First-principles data

When unstrained C (diamond, Fd-3m) is measured, the refractive index is 2.4 (293 K).
Q: What does HSE06+BSE give for cubic C (Fd-3m) (+2.4% axial strain in the [111] direction)?
A: The real part of the complex refractive index at 589 nm with excitonic effects is 2.527.